Computed values

Q: What does PET-OMat-S (machine-learned potential) give for BaNi2As2 in C2/m, No. 12?
A: The unit cell volume is 203.6 Å³ and the number of atoms in the cell is 10.

Q: What does r²SCAN give for Sc6RuP2 in P-62m, No. 189?
A: The unit cell volume (9 atoms) is 173.4 Å³.

Task: estimate the vdW-DF3-opt2 result for AgHg2AuO4 in P-1, No. 2.
Answer: volume of the conventional unit cell (8 atoms) 121.5 Å³ and volume per atom 15.19 Å³

Q: What does r²SCAN give for LiPa3O8 in I4/mmm?
A: The unit cell volume is 301.9 Å³ and the number of atoms in the cell is 24.

Task: estimate the PBEsol result for AuSn4Sb in C2/c.
Answer: volume of the conventional unit cell (Z = 4) 614.0 Å³

Task: estimate the PBEsol result for willemite-type Zn2GeO4.
Answer: conventional cell volume (hexagonal axes, 126 atoms) 1676 Å³

Task: estimate the PET-OMat-S (machine-learned potential) result for Zr3Al3C5 in P63/mmc.
Answer: volume of the conventional unit cell 270.3 Å³ and number of formula units Z 2

Q: What does PBEsol give for Co2Pt2Ni5 in C2/m, No. 12?
A: The cell volume (18 atoms) is 208.1 Å³.

Q: What does MACE-MPA-0+D3(BJ) (machine-learned potential) give for La2Cl3I3 in Amm2, No. 38?
A: The unit-cell volume (16 atoms) is 509.4 Å³ and the volume per atom is 31.84 Å³.

Task: estimate the PBEsol result for PdNi3Ti2Si2 in Pmm2, No. 25.
Answer: unit cell volume 99.44 Å³, number of formula units Z 1 and volume per atom 12.43 Å³

Task: estimate the PBE result for WC-type WN.
Answer: volume of the conventional unit cell 20.75 Å³ and number of atoms in the cell 2

Q: What does HSE06 give for PdTe in P63mc, No. 186 (remark: doubtful: it relaxed to a cell whose proportions differ from the given one's by over 8%)?
A: The unit cell volume is 100.2 Å³ and the number of atoms in the cell is 4.